Simulation summary

formula, symmetry, theory, result
La₃Ni₂Ir₇, R3̄m, r2SCAN, average atomic basin volume of lanthanum from Bader analysis 18.8 Å^3; average atomic basin volume of nickel from Bader analysis 11.4 Å^3; average atomic basin volume of iridium from Bader analysis 19.0 Å^3
CrV(P₂O₇)₂, P1, r2SCAN+U, average atomic basin volume of chromium from Bader analysis 7.6 Å^3; average atomic basin volume of vanadium from Bader analysis 6.1 Å^3; average atomic basin volume of phosphorus from Bader analysis 2.8 Å^3; average atomic basin volume of oxygen from Bader analysis 15.6 Å^3